First-principles data

According to PBEsol+D3, Al2CS (P3m1, #156) has a conventional cell volume of 61.15 Å³ and a number of formula units Z of 1.
According to LDA, ordered ZnSe0.5Te0.5 (R3m, #160) has a conventional cell volume (hexagonal axes) of 578.8 Å³ and a number of atoms in the cell of 24.
At the HSE06 level, GaAc2YO6 (R-3, #148) shows a conventional cell volume (hexagonal axes, Z = 3) of 420.0 Å³ and a volume per atom of 14.00 Å³.
According to mBEEF, PbSiAs2 (I-42d) has a conventional cell volume of 407.0 Å³ and a number of formula units Z of 4.
According to r2SCAN, In3CdY4 (P4/mmm, #123) has a conventional cell volume (Z = 1) of 210.8 Å³.
At the vdW-DF3-opt2 level, Al12Cr (Im-3, #204) shows a conventional cell volume of 424.6 Å³ and a number of formula units Z of 2.
According to MACE-MPA-0 (machine-learned potential), In3Al2N5 (I-4m2) has a conventional cell volume of 272.5 Å³, a number of atoms in the cell of 20 and a volume per atom of 13.63 Å³.
According to PBEsol, ZnMg3S3Te (Pm, #6) has a conventional cell volume of 191.3 Å³ and a number of formula units Z of 1.
At the r2SCAN level, orthorhombic TaNaO3 (Pnma, #62) shows a conventional cell volume of 234.2 Å³ and a number of formula units Z of 4.
At the r2SCAN level, Sn6AgPt (R-3, #148) shows a conventional cell volume (hexagonal axes) of 604.8 Å³, a number of formula units Z of 3 and a volume per atom of 25.20 Å³.
According to r2SCAN, IrLa2O6 (P2_1/c, #14) has a conventional cell volume (18 atoms) of 244.1 Å³.
According to PBEsol, TlLaSSe (R3m, #160) has a conventional cell volume (hexagonal axes) of 353.2 Å³ and a number of formula units Z of 3.
At the HSE06+D3 level, ZrOTe (P4/nmm) shows a conventional cell volume (Z = 2) of 118.7 Å³ and a volume per atom of 19.78 Å³.
According to PBEsol, CuNi3 (I4/mmm, #139) has a conventional cell volume (Z = 2) of 84.65 Å³.
At the PBEsol level, Sn4Pb2Se5Te (P3m1, #156) shows a conventional cell volume of 332.8 Å³ and a number of formula units Z of 1.
According to HSE06, InBaP (P4/nmm, #129) has a conventional cell volume of 200.4 Å³ and a number of formula units Z of 2.
According to PET-MAD-S 1.6 (machine-learned potential), ZrSiS (P4/nmm, #129) has a conventional cell volume (6 atoms) of 102.5 Å³.
According to r2SCAN, NbPS (Immm, #71) has a conventional cell volume of 196.2 Å³ and a number of formula units Z of 4.
According to rev-vdW-DF2, Ba2RbP5O15 (Pc, #7) has a conventional cell volume of 693.7 Å³, a number of formula units Z of 2 and a volume per atom of 15.08 Å³.
According to r²SCAN+U, MnF3 (C2/c, #15) has a conventional cell volume of 201.9 Å³ and a number of formula units Z of 4.
At the rev-vdW-DF2 level, bulk Janus 3R-MoSSe shows a conventional cell volume (hexagonal axes) of 172.6 Å³ and a number of atoms in the cell of 9.
According to r2SCAN, Pd9B (P-1, #2) has a conventional cell volume (Z = 1) of 143.0 Å³.
According to r2SCAN, ordered MnSb0.5As0.5 (P-3m1, #164) has a conventional cell volume of 156.4 Å³ and a number of atoms in the cell of 8.
At the r2SCAN level, AlZn2AgS3O (Cm, #8) shows a conventional cell volume (Z = 2) of 288.3 Å³.